DFT results

(001) Li4Sr3Si2N6 surface (space group C2/m, monoclinic), outermost layer a half layer of Sr, subsurface 2 Li, from the bulk band edges by HSE06 → surface ionization energy 2.39 eV
Sr2PdSi (space group Amm2) by r2SCAN → interband ε2 (3 eV) 8.6, interband ε2 (5 eV) 4.9
TiGeTe4 (space group Cmc21, orthorhombic) by GW (G0W0 from r2SCAN) → calculated band gap 0.53 eV
BiCrF6 (space group R-3) by SevenNet-l3i5 (machine-learned potential) → volume 16.5 Å³ per atom
LaPtGe3 (space group I4mm) by r2SCAN → shear modulus 42.8 GPa, Young's modulus 113 GPa, Poisson ratio 0.32, density 9.03 g/cm³, hydrostatic bulk modulus 105 GPa, universal anisotropy index 0.04
intermetallic La2Pd4In3 (space group Cmce, orthorhombic) by r2SCAN → mean Bader basin volume (La) 22.5 Å³, mean Bader basin volume (Pd) 22.0 Å³, mean Bader basin volume (In) 20.7 Å³
YNiSb (110) [F-43m]/PbSe (110) [Fm-3m] interface by r2SCAN+rVV10 → work of separation 2.00 J/m², shortest distance across 2.50 Å
hafnium tantalum aluminum carbide (Hf2Ta2AlC3) (space group P63/mmc, hexagonal), Ga_{Al} center, doped with 25% gallium by PBEsol → density of states within about 0.4 eV of the Fermi level 0.258 states/eV per atom
barium bismuth oxide (Ba5Bi6O18) (space group R3, rhombohedral) by r2SCAN, for the best-conducting or the mean polarisation → photon energy at which transitions between bands give an ε2 of 1 for the best-conducting or the mean polarisation 0.73 eV
MnIr (110) [P4/mmm] deposited on CdS (10-10) [P63mc] by r2SCAN+rVV10 with HSE06 band edges (remark: this method failed a lab check: a barrier's change between two metals on one substrate) → electron barrier 0.33 eV, hole barrier 1.86 eV
ordered Na0.5Li0.5O (space group P63/mmc, hexagonal) by AFQMC → cohesive energy 3.446 eV/atom
thorium cobalt antimonide (Th3Co3Sb4) (space group I-43d, cubic) by r2SCAN → electrons per atom (filled shells, Th 6d) 2.9, band centre from the Fermi level (filled shells, Th 6d) -2.67 eV, electrons per atom (filled shells, Th 5f) 0.6, band centre from the Fermi level (filled shells, Th 5f) -1.50 eV, electrons per atom (filled shells, Co 3d) 7.9, band centre from the Fermi level (filled shells, Co 3d) -1.59 eV
La4N2Se3 (space group C2/c, monoclinic), La_{i} center, under the most favorable growth conditions for the defect by r2SCAN+rVV10 with HSE06 band edges (remark: further charges may be stable) → formation energy with Fermi level in mid gap 0.87 eV
NiCo2Mn3(PO4)6 (space group P1, triclinic) by r2SCAN+U → energy above hull 38 meV/atom, density 3.65 g/cm³
Al8SiO14 (space group Pmc21, orthorhombic) by r2SCAN → largest n3r over the permittivity along the field 0.14 pm/V
copper mercury aluminum sulfide (CuHg2AlS4) (space group I-4, tetragonal), mobile electrons by r2SCAN + SOC (remark: The undoped crystal's own electrons and holes change the coefficient by 10 μV/K or more up to 10¹⁸ per cm³ at 600 K and up to 10¹⁹ at 900 K, and the second set's often at heavier doping and lower temperature too. Those values hang on the gap, and on giving electrons and holes the same relaxation time. r2SCAN usually makes a gap too narrow. HSE06 gives these bands a gap of 1.33 eV) → Seebeck coefficient at 600 K (doping 1e+18 per cm³) -305 μV/K, Seebeck coefficient at 600 K (doping 1e+19 per cm³) -147 μV/K, Seebeck coefficient at 600 K (doping 1e+20 per cm³) -53 μV/K
Na2PbP4O12 (space group P4/nbm, tetragonal) by r2SCAN → energy of formation -2.31 eV per atom
intermetallic WPd12 (space group Im-3, cubic) by r2SCAN → bulk modulus 175 GPa
SrPd5Ge2 (space group Immm) by r2SCAN → energy of formation -0.63 eV per atom
intermetallic TaFe2Ir (space group P4/mmm, tetragonal) by r2SCAN → electrons per atom (filled shells, Ta 5d) 4.1, band centre from the Fermi level (filled shells, Ta 5d) -3.07 eV, electrons per atom (filled shells, Fe 3d) 6.7, band centre from the Fermi level (filled shells, Fe 3d) -2.61 eV, electrons per atom (filled shells, Ir 5d) 8.0, band centre from the Fermi level (filled shells, Ir 5d) -3.66 eV
intermetallic Y2AgBi4 (space group P-4m2, tetragonal) by r2SCAN+rVV10 → shear modulus 25.7 GPa, Young's modulus 67.9 GPa, Poisson ratio 0.32, density 9.37 g/cm³, hydrostatic bulk modulus 62.5 GPa, universal anisotropy index 0.42
(001) intermetallic Hf6CuZn5 surface (space group Immm, orthorhombic), 13.8 Å thick film by HSE03 (remark: doubtful: it includes the strain energy of another functional's geometry) → surface energy 1.86 J/m²
barium zinc indium oxide (BaZn3In2O7) (space group P63mc, hexagonal) by r2SCAN → electrons per atom (filled shells, In 5p) 0.8, band centre from the valence band top (filled shells, In 5p) -3.35 eV, electrons per atom (filled shells, O 2p) 5.2, band centre from the valence band top (filled shells, O 2p) -2.33 eV
LiAlP2S6 (space group C2/c, monoclinic) by r2SCAN+rVV10 → mean Bader charge (Li) 0.90 e, mean Bader charge (Al) 2.35 e, mean Bader charge (P) 1.27 e, mean Bader charge (S) -0.97 e
Zn2GaPN4 (space group I-4) by HSE06 → lowest optical phonon at the zone centre (negative if imaginary) 178.2 cm⁻¹
SrLaAgSi3 (space group Fmmm) by r2SCAN → interband ε2 (0.5 eV) 22, interband ε2 (0.75 eV) 20, interband ε2 (1 eV) 14, interband ε2 (1.25 eV) 14, interband ε2 (1.5 eV) 13, interband ε2 (2 eV) 12
Ti3Ru4Al (space group I4/mmm) by r2SCAN → shear modulus 115 GPa, Young's modulus 296 GPa, Poisson ratio 0.28, density 8.45 g/cm³, hydrostatic bulk modulus 229 GPa, universal anisotropy index 0.22
Zr2AlSi2 (space group C2/c) by r2SCAN → mean Bader basin volume (Zr) 15.1 Å³, mean Bader basin volume (Al) 11.0 Å³, mean Bader basin volume (Si) 21.9 Å³
radium strontium selenide (Ra2SrSe3) (space group P-3m1, trigonal) by r2SCAN+rVV10 → electrons per atom (filled shells, Se 4p) 5.5, band centre from the valence band top (filled shells, Se 4p) -0.86 eV
stannite-type Cu2CdSiTe4 by r2SCAN+rVV10 → lattice thermal conductivity along a at 300 K by the Boltzmann equation in r2SCAN 5.43 W/(m K), lattice thermal conductivity along b at 300 K by the Boltzmann equation in r2SCAN 5.43 W/(m K), lattice thermal conductivity along c at 300 K by the Boltzmann equation in r2SCAN 4.25 W/(m K), free path beyond which half of the heat is carried at 300 K by the Boltzmann equation in r2SCAN 116.9 nm, mean lattice thermal conductivity with one isotope of each element at 300 K by the Boltzmann equation in r2SCAN 5.11 W/(m K), share of the heat-carrying phonons' scattering that is by four-phonon collisions at 300 K by the Boltzmann equation in r2SCAN 17.5 %
Ga6AsN5 (space group P31m, trigonal) by PBEsol (remark: doubtful) → static permittivity 13.2
Cd2Cl3F (space group C2/m, monoclinic) by r2SCAN+rVV10 → electrons per atom (filled shells, Cd 4d) 10, band centre from the valence band top (filled shells, Cd 4d) -6.20 eV, electrons per atom (filled shells, Cl 3p) 5.6, band centre from the valence band top (filled shells, Cl 3p) -1.35 eV, electrons per atom (filled shells, F 2p) 5.8, band centre from the valence band top (filled shells, F 2p) -2.45 eV